Task: estimate the DFT (r2SCAN) result for B3AlP3As (space group Amm2).
Answer: mean atomic volume 14 Å3/atom

Task: estimate the r2SCAN+SOC result for Si5CGe4 (space group I-4m2) (at 6 GPa).
Answer: mean atomic volume 18 Å3/atom